DFT results

Task: estimate the r2SCAN meta-GGA result for monoclinic Y-Mg-Ru compound Y$_{2}$Mg$_{3}$Ru$_{2}$ (C2/m, no. 12).
Answer: lightness in the CIE L*a*b* color space 80, CIELAB red-green coordinate a* 2, colour coordinate b* -1 and C* value in CIELAB color space 2

Q: What does r2SCAN meta-GGA give for tetragonal Ca-Cu-Ga-Sn compound Ca$_{2}$Cu$_{4}$GaSn$_{3}$ (P-4m2, no. 115)?
A: The lightness in the CIE L*a*b* color space is 80, the CIELAB red-green coordinate a* is 5, the colour coordinate b* is 17 and the C* value in CIELAB color space is 18.